## L10 IrV
HSE06 results
volume of the conventional unit cell: 26.88 Å³
number of atoms in the cell: 2
volume per atom: 13.44 Å³

## Sc3AlIn2N6 [Cm]
PBEsol results
unit-cell volume: 270.4 Å³
number of atoms in the cell: 24

## orthorhombic Al2ZrGe2 [Cmcm]
r2SCAN results
unit cell volume (20 atoms): 347.8 Å³

## rhombohedral Na5K3Cl8 [R-3m]
r2SCAN+rVV10 results
conventional cell volume (hexagonal axes): 1188 Å³
number of formula units Z: 3
volume per atom: 24.76 Å³

## cubic AuBa3N [Pm-3m]
r2SCAN+rVV10 results
volume of the unit cell: 160.7 Å³
number of formula units Z: 1
volume per atom: 32.14 Å³

## hexagonal NbSeS [P63mc]
PBEsol results
volume of the conventional unit cell: 118.6 Å³
number of formula units Z: 2

## Ca3Pt2Ge3 [Cmcm]
r2SCAN results
unit cell volume: 673.3 Å³
number of atoms in the cell: 32

## orthorhombic SiO2 (silica) [Ima2]
LDA results
volume of the unit cell (24 atoms): 423.0 Å³

## trigonal V3Ti3C2N4 [P3m1]
r2SCAN+SOC results
cell volume: 110.3 Å³
number of atoms in the cell: 12

## monoclinic Hf2NiS4 [C2/m]
r2SCAN results
cell volume V: 252.4 Å³
number of formula units Z: 2

## Ba2SiS2Se2 [P21/m]
r2SCAN results
conventional cell volume: 407.0 Å³
number of formula units Z: 2

## orthorhombic Cr2CoCuTe6 [Pmm2]
r2SCAN+rVV10 results
unit cell volume: 1958 Å³
number of atoms in the cell: 80